Simulation summary

Rb2WOCl5 (space group I4mm) | HSE06 | electronic density of states near the Fermi level (within about 0.2 eV) 0.430 states/eV per atom
Pd8Cu, (110)-cut slab, thickness ≈ 12 Å, indexed as {100} in the underlying cubic cell | r2SCAN | electronic density of states near the Fermi level (within about 0.2 eV) 1.495 states/eV per atom
orthorhombic VTi3C4 (space group Cmmm) | LAK | electronic density of states near the Fermi level (within about 0.2 eV) 0.288 states/eV per atom
rhombohedral AuPd2Sn2Sb (space group R-3m), keeping the AuIn2Sn2Sb lattice | PBEsol (remark: doubtful) | electronic density of states near the Fermi level (within about 0.2 eV) 0.578 states/eV per atom
cubic Nd3GeN (space group Pm-3m) | PBEsol | electronic density of states near the Fermi level (within about 0.2 eV) 5.025 states/eV per atom | DOS spin polarization near E_F 96.56 % | maximum local spin moment 3.178 μB
cubic V2Ir (space group Fd-3m), keeping the Cr2Ir lattice | PBEsol | electronic density of states near the Fermi level (within about 0.2 eV) 0.433 states/eV per atom
Sc4Pt2CuZn (space group R-3m), (11-20) surface, 11.5 Å film | HISS | electronic density of states near the Fermi level (within about 0.2 eV) 0.506 states/eV per atom
MoSi2-type Ti2Pd (space group I4/mmm), uniaxial strain ∥ [100]: -2.25% | MS1 | electronic density of states near the Fermi level (within about 0.2 eV) 0.620 states/eV per atom | average Fermi velocity 4.299 10⁵ m/s | E(ε) − E(0) 3.974 meV/atom | σ (uniaxial, tension positive) -3.580 GPa
hexagonal WC | GW (G0W0 from PBE) | electronic density of states near the Fermi level (within about 0.2 eV) 0.118 states/eV per atom
tetragonal FeRhSe2 (space group P-4m2), two-dimensional structure, 1-layer slab | rev-vdW-DF2 | electronic density of states near the Fermi level (within about 0.2 eV) 0.436 states/eV per atom
trigonal Mg2B (space group P-3m1) | r2SCAN | electronic density of states near the Fermi level (within about 0.2 eV) 0.278 states/eV per atom | Drude plasma energy ħω_p averaged over directions 5.983 eV | basal-plane Drude plasma energy ħω_p 6.320 eV | unscreened plasma frequency along c 5.245 eV | bulk resistivity × MFP, directional mean 13.13 10⁻¹⁶ Ω m² | ab-plane ρ × λ 11.95 10⁻¹⁶ Ω m²
tetragonal ZnVGe (space group P4/nmm) | BLYP | electronic density of states near the Fermi level (within about 0.2 eV) 0.614 states/eV per atom
orthorhombic Y6CoCu5(001) surface (space group Immm), 21.6 Å thick | HSE06 | electronic density of states near the Fermi level (within about 0.2 eV) 0.601 states/eV per atom
Sr2CuO3 (space group Immm), -1% uniaxial strain along [001] | r2SCAN | electronic density of states near the Fermi level (within about 0.2 eV) 0.112 states/eV per atom | E(ε) − E(0) 0.864 meV/atom | σ (uniaxial, tension positive) -1.928 GPa
NbMoS4 (space group R3m) | r2SCAN (remark: doubtful: the average over energy may be far from the value at the Fermi level itself, and can even change the other way) | electronic density of states near the Fermi level (within about 0.2 eV) 0.439 states/eV per atom
LiCu2Ge (space group Fm-3m) | AM05 | electronic density of states near the Fermi level (within about 0.2 eV) 0.229 states/eV per atom | average Fermi velocity 10.87 10⁵ m/s